First-principles data

| Compound | Space group | Method | Remark | ΔH_mix from the Im-3m end members V and Zr [meV/atom] |
|---|---|---|---|---|
| cubic VZr3 | Fm-3m | SevenNet-0 (machine-learned potential) | doubtful: the cell and its end members may not have kept one structure | 189.5 |